1. tetragonal potassium metaniobate, lattice: 4.022: r²SCAN ω of the softest polar phonon (r²SCAN) -247 cm⁻¹, negative if imaginary, r²SCAN energy gain of the most stable polar distortion 80.9 meV per formula unit, r2SCAN spontaneous polarization P_s at the energy minimum 62.2 μC/cm², r²SCAN Born effective charge of the polar mode 12.05 e